TaWMoP3 (space group P3m1, no. 156) by MACE-MPA-0 (machine-learned potential) => conventional cell volume 87.57 Å³, number of atoms in the cell 6, volume per atom 14.59 Å³
Hf3NbC4 (space group Pm-3m, no. 221) by DFT (LDA) => conventional cell volume (8 atoms) 93.29 Å³, volume per atom 11.66 Å³